Calculated properties

Within r²SCAN, Y2WO6 [P212121] is found to have a centre of the most intense infrared absorption band of 432 cm-1, a band strength A of the most intense IR absorption of 1054 km/mol, a total infrared absorption intensity of 9973 km/mol and a highest infrared-active longitudinal optical mode frequency of 848 cm-1. Within r²SCAN, Na6O(SO4)2 [Fm-3m] is found to have a centre of the most intense infrared absorption band of 1132 cm-1, a band strength A of the most intense IR absorption of 3818 km/mol, a total infrared absorption intensity of 6011 km/mol and a highest infrared-active longitudinal optical mode frequency of 1191 cm-1. Within r²SCAN, SrSiF6 [R-3m] is found to have a centre of the most intense infrared absorption band of 708 cm-1, a band strength A of the most intense IR absorption of 1228 km/mol, a total infrared absorption intensity of 2546 km/mol and a highest infrared-active longitudinal optical mode frequency of 840 cm-1. SrCuSbOSe2 [P21/m] was studied in r²SCAN, where its centre of the most intense infrared absorption band equals 592 cm-1, its band strength A of the most intense IR absorption equals 800 km/mol, its total infrared absorption intensity equals 3144 km/mol and its highest infrared-active longitudinal optical mode frequency equals 639 cm-1. CuMnTe4O10 [P42/nbc] was studied in r2SCAN+U and HSE06, where its centre of the most intense infrared absorption band equals 303 cm-1, its band strength A of the most intense IR absorption equals 3626 km/mol, its total infrared absorption intensity equals 12949 km/mol and its highest infrared-active longitudinal optical mode frequency equals 758 cm-1. Within r2SCAN and PBEsol+U, stannite Cu2CoSnS4 is found to have a centre of the most intense infrared absorption band of 329 cm-1, a band strength A of the most intense IR absorption of 508 km/mol, a total infrared absorption intensity of 1289 km/mol and a highest infrared-active longitudinal optical mode frequency of 345 cm-1. CsAuS [Cmcm] was studied in r2SCAN+rVV10 and r2SCAN, where its centre of the most intense infrared absorption band equals 324 cm-1, its band strength A of the most intense IR absorption equals 111 km/mol, its total infrared absorption intensity equals 260 km/mol and its highest infrared-active longitudinal optical mode frequency equals 340 cm-1. NaClO4·H2O [C2/c] was studied in r²SCAN, where its centre of the most intense infrared absorption band equals 1091 cm-1, its band strength A of the most intense IR absorption equals 526 km/mol, its total infrared absorption intensity equals 3912 km/mol and its highest infrared-active longitudinal optical mode frequency equals 3759 cm-1.